With r2SCAN+rVV10 with HSE06 band edges, we obtain for 1L SnS₂ contacted by HfTe₂ (remark: this method failed a lab check: a barrier's change between two contacts, against spectra) an n-type SBH of 0.267 eV and a p-type SBH of 2.197 eV.

With r2SCAN+rVV10 with HSE06 band edges, we obtain for face-centered cubic Au(111) on an orthorhombic SrCO₃(100) substrate, coincidence cell 2 (remark: this method failed a lab check: a barrier's change between two metals on one substrate) an n-type SBH of 3.91 eV and a p-type SBH of 2.50 eV.

With r2SCAN+rVV10 with HSE06 band edges, we obtain for 1L WS₂ contacted by Pd(111) (remark: this method failed a lab check: a barrier's change between two contacts, against spectra) an n-type SBH of 1.051 eV and a p-type SBH of 1.015 eV.

With r2SCAN with HSE06 band edges, we obtain for the Ge(110)–Ni₂Ga₃ interface (remark: this method failed its lab check) an n-type SBH of 0.51 eV and a p-type SBH of 0.14 eV.

Calculations on the BAs(001)–LaIr₅ interface with r2SCAN with HSE06 band edges (remark: this method failed its lab check) yield an n-type SBH of 1.15 eV and a p-type SBH of 0.61 eV.

Calculations on the Si(110)–Fe₃Si interface with r2SCAN with HSE06 band edges yield an n-type SBH of 0.398 eV and a p-type SBH of 0.721 eV.

Calculations on face-centered cubic Pt(111) on a rhombohedral SbI₃(0001) substrate with r2SCAN+rVV10 with HSE06 band edges (remark: this method failed a lab check: a barrier's change between two metals on one substrate) yield an n-type SBH of 0.62 eV and a p-type SBH of 1.57 eV.

With r2SCAN with HSE06 band edges, we obtain for the 6H-SiC(0001)–InP₃ interface (remark: this method failed its lab check) an n-type SBH of 0.44 eV and a p-type SBH of 2.47 eV.

Calculations on the SiGe(001)–PtGa₂ interface with r2SCAN with HSE06 band edges (remark: this method failed its lab check) yield an n-type SBH of 0.81 eV and a p-type SBH of 0.23 eV.

With r2SCAN+rVV10 with HSE06 band edges, we obtain for tetragonal SrGa₄(112) on a tetragonal SnO(001) substrate (remark: this method failed a lab check: a barrier's change between two metals on one substrate) an n-type SBH of -0.25 eV and a p-type SBH of 0.49 eV.

Calculations on C49 ZrSi₂(001) on a trigonal GeO₂(101̄0) substrate with r2SCAN+rVV10 with HSE06 band edges (remark: this method failed a lab check: a barrier's change between two metals on one substrate) yield an n-type SBH of 0.433 eV and a p-type SBH of 5.00 eV.

With r2SCAN with HSE06 band edges, we obtain for Sc3Si5 on GaP(001) (remark: this method failed a lab check: a barrier's change between two contacts on one III–V crystal; this method failed a lab check: a barrier's change between two nitrides or other such compounds on Si or Ge) an n-type SBH of 0.95 eV and a p-type SBH of 1.29 eV.

Calculations on the AlSb(110)–Mg interface with r2SCAN with HSE06 band edges (remark: this method failed a lab check: a barrier's change between two contacts on one III–V crystal; this method failed a lab check: a barrier's change between two nitrides or other such compounds on Si or Ge) yield an n-type SBH of 0.82 eV and a p-type SBH of 0.75 eV.

With r2SCAN with HSE06 band edges, we obtain for the GaN(0001̄)–Ta₂Co interface (remark: this method failed its lab check) an n-type SBH of 1.04 eV and a p-type SBH of 2.11 eV.

Calculations on 1L h-BN contacted by HfN(100) with r2SCAN+rVV10 with HSE06 band edges yield an n-type SBH of 0.634 eV and a p-type SBH of 4.987 eV.

Calculations on the InAlAs₂(001)–NbB₂ interface with r2SCAN with HSE06 band edges (remark: this method failed a lab check: a barrier's change between two contacts on one III–V crystal; this method failed a lab check: a barrier's change between two nitrides or other such compounds on Si or Ge) yield an n-type SBH of 0.569 eV and a p-type SBH of 0.791 eV.